cubic cobalt germanide Co₃Ge₇ (Im3̄m)
functional: r²SCAN
volume of the conventional unit cell: 575.6 Å³
number of atoms in the cell: 40
volume per atom: 14.39 Å³